{"compound": "SrV2O4", "space_group": "P2_1/c, #14", "system": "element: Sr", "method": "a learned potential, harmonic, on a structure that the potential relaxed and DFT didn't", "ω_upper/ω_lower of the lowest phonon gap (MLIP, 1 if none)": 1, "MLIP zero-point energy E_ZPE [meV/atom]": 66.4, "harmonic lattice entropy at 298 K from ML force field phonons [J/(mol K)]": 120.4, "MLIP-predicted mean strontium phonon frequency [cm^-1]": 174, "one-dimensional root-mean-square displacement of strontium at 298 K (MLIP) [angstrom]": 0.064}